{"formula": "Mn2CoSi", "sg": "I4/mmm", "xc": "DFT (r2SCAN)", "computed Eg (insulating spin channel) [eV]": 0.77}
{"formula": "Eu₂O₂(CN₂)", "sg": "P3̄m1, #164", "xc": "DFT (r2SCAN)", "computed Eg (insulating spin channel) [eV]": 4.33}
{"formula": "K₂CrNpTe₄", "sg": "P2/m, #10", "xc": "r²SCAN+rVV10", "computed Eg (insulating spin channel) [eV]": 1.92}
{"formula": "Am₂CmN₃", "sg": "P3̄m1, #164", "xc": "DFT (r2SCAN)", "computed Eg (insulating spin channel) [eV]": 1.45}